Calculated properties

DFT-r2SCAN run on Mg2ZrNb3N6 [C2/m] finished: free-carrier plasma energy without interband screening = 3.51 eV, lowest bare plasma energy over all polarisations = 2.51 eV, lowest plasmon energy = 13.91 eV, −ε′/ε″ (633 nm) = 0.32, absorptance averaged over the solar spectrum in the opaque limit = 51 %
DFT-r2SCAN run on Mg6Au5As (magnesium gold arsenide) [Immm] finished: free-carrier plasma energy without interband screening = 5.87 eV, lowest bare plasma energy over all polarisations = 5.43 eV, lowest plasmon energy = 9.59 eV, −ε′/ε″ (633 nm) = 1.3, absorptance averaged over the solar spectrum in the opaque limit = 20 %, visible light transmittance of a 10 nm film = 23 %